Calculated properties

Crystal & Symmetry & System & Theory & Remark & Result \\
\hline
Pr3Ni4Ge4 & Immm & - & r2SCAN & - & ω$_{p}$ 3.7 eV; rms Fermi velocity 0.36 ×10⁶ m/s; N_↑(E$_{F}$) + N_↓(E$_{F}$) 0.75 per eV per atom; Eliashberg coupling constant λ 0.65; λ$_{tr}$ 0.66; phonon energy at which the cumulative transport electron-phonon coupling reaches half its total 13 meV \\
Mo$_{2}$O$_{6}$Sn & P2$_{1}$/c, #14 & - & r2SCAN+U+rVV10 & - & calculated bandgap 0.0 eV \\
SrAgScSe2S & Cmcm & - & r2SCAN shifted to the HSE06 gap & - & long-wavelength refractive index 2.63; optical permittivity ε$_{opt}$ 6.93; refractive index n (λ = 589 nm) 2.91; static electronic birefringence 0.086; birefringence at a wavelength of 589 nm 0.175; absorption threshold for vertical transitions at α = 1 μm⁻¹ 2.29 eV \\
As$_{3}$CuZr$_{2}$ & P$\bar{4}$m2, #115 & - & N12 & - & bulk modulus B$_{0}$ 126 GPa \\
Ca3Pd2Ga7 & R-3m & - & r2SCAN & - & DOS(E$_{F}$) 0.46 per eV per atom \\
Ba$_{2}$Li$_{2}$S$_{5}$U & C2/m, #12 & - & r2SCAN & - & average frequency weighted by the Li partial VDOS 340 cm-1; average frequency weighted by the Ba partial VDOS 85 cm-1; average frequency weighted by the U partial VDOS 101 cm-1; average frequency weighted by the S partial VDOS 205 cm-1 \\
B27-titanium monoboride & - & uniaxial [100] strain of +4.5%, laterally clamped & SevenNet-l3i5 (machine-learned potential) & - & energy relative to the unstrained structure 22.34 meV atom⁻¹; σ$_{uniaxial}$ (tensile > 0) 14.35 GPa \\
CaSnO3 & R-3 & Cu substituting for Ca, 1 in 8 & HSEsol & - & calculated occupied-unoccupied gap 2.762 eV; total spin magnetic moment of the cell 1 Bohr magnetons; largest single-site spin moment (m$_{max}$) 0.796 Bohr magnetons \\
Br$_{2}$Cs$_{2}$I$_{4}$Nb & I4/mmm, #139 & - & r2SCAN+rVV10 shifted to the HSE06 gap & - & calculated offset of the absorption onset above the band gap 1.17 eV; absorption threshold for vertical transitions at α = 10 μm⁻¹ 2.79 eV; 589 nm absorption coefficient due to k-conserving transitions 0.11 per μm; theoretical maximum power conversion efficiency of a 0.5 μm thick solar cell from direct absorption 7.6 % \\
Cu2HgSiTe3Se & Cm & La on Hg's site, in the growth that favours it most & r2SCAN+rVV10 with HSE06 band edges & - & formation energy ΔE$_{f}$ with the Fermi level at the center of the bandgap 2.03 eV \\
FeGa$_{3}$Zr$_{2}$ & P6$_{3}$/mmc, #194 & - & r2SCAN+SOC & - & m$_{orb}$(Fe) for M ∥ a 0.058 Bohr magnetons \\
As$_{4}$BeGeMgSi & I$\bar{4}$, #82 & - & WC & - & CBM effective mass 0.31 m₀ \\
AlDyGa & P6$_{3}$/mmc, #194 & (0001) face & r2SCAN & - & surface energy per unit area 1.3 J m⁻² \\
As$_{4}$Li$_{4}$Ra$_{3}$ & Immm, #71 & - & r2SCAN+rVV10 & - & zz component of the Li electric-field-gradient tensor in its principal axis system 0.096 ×10²¹ V/m²; Li-site field-gradient asymmetry parameter 0.10; size of the Li NMR quadrupolar coupling C$_{Q}$ 0.093 MHz; highest nuclear quadrupole resonance frequency of lithium 0.047 MHz \\
Cl$_{6}$LiNpTl & P$\bar{3}$1c, #163 & - & r2SCAN+rVV10 & - & d$_{NN}$(Li–Cl) 2.57 Å; d$_{NN}$(Np–Cl) 2.61 Å; d$_{NN}$(Tl–Cl) 3.14 Å \\
Ga$_{2}$HfNi$_{9}$ & P4/mmm, #123 & - & r2SCAN & - & avg. Bader charge (Hf) 1.59 e; avg. Bader charge (Ni) -0.28 e; avg. Bader charge (Ga) 0.45 e \\
Pb(OH)I (lead hydroxyiodide) & Pnma, #62 & nitrogen incorporated on the oxygen sublattice & r2SCAN with HSE06 band edges & - & (+2/+1) CTL above the VBM 0.69 eV; (+2/+1) CTL below the CBM 3.00 eV; (+1/0) CTL above the VBM 0.74 eV; (+1/0) CTL below the CBM 2.94 eV; (0/-1) CTL above the VBM 0.89 eV; (0/-1) CTL below the CBM 2.79 eV \\
film of TiPt$_{8}$ on InP (110) & - & - & r2SCAN with HSE06 band edges & this method failed its lab check & barrier height Φ$_{Bn}$ 0.27 eV; barrier height Φ$_{Bp}$ 1.06 eV \\
CrHf$_{2}$Pd & P4/mmm, #123 & - & r2SCAN & - & average spin moment per Cr atom including induced moments 1.08 Bohr magnetons \\
Cd$_{4}$MgSe$_{5}$ & R3m, #160 & - & r2SCAN & - & wavenumber of the lowest-lying optical phonon at the Brillouin zone centre (negative if imaginary) 24.85 cm-1; average κ$_{L}$ at 300 K 6.343 W/mK; lattice thermal conductivity perpendicular to the c axis at 300 K 6.921 W/mK; orientation-averaged phonon thermal conductivity at 300 K for isotopically pure material 6.497 W/mK \\
CsF$_{6}$FeNi & Imma, #74 & - & r2SCAN+U & - & E$_{f}$ -2.7 eV per atom \\
MgZn2S3 & P3m1 & on the lattice of MgZn2Se3 & PBEsol & - & calculated lowest direct band-gap energy E$_{dir}$ 1.672 eV \\
O$_{6}$SnSrTe & P312, #149 & vacancy on the oxygen sublattice & HSE06 & further charges may be stable & (+2/+1) CTL above the VBM 2.06 eV; (+2/+1) CTL below the CBM 2.54 eV; (+1/0) CTL above the VBM 2.33 eV; (+1/0) CTL below the CBM 2.26 eV \\
Se$_{2}$Sr$_{3}$Te & Immm, #71 & hole carriers & HSE06+SOC & - & peak thermoelectric power factor per relaxation time at 300 K for a thermopower magnitude of 100 μV/K or more 3.6 ×10¹⁰ W/(m K² s) \\